First-principles data

Compound; Symmetry; Functional; Result
RuCoNiSi6; P3m1; r2SCAN+rVV10; volume of the conventional unit cell (9 atoms) 120.2 Å³
BaBe(CO3)2; I-42d; DFT-HSE06; "volume of the conventional unit cell 502.0 Å³; number of formula units Z 4"
TiNbMo2; C2/m; DFT-PBEsol; "volume of the conventional unit cell 126.8 Å³; number of formula units Z 2"
CaZn2Al2; I4/mmm; DFT-r2SCAN; volume of the conventional unit cell (Z = 2) 189.6 Å³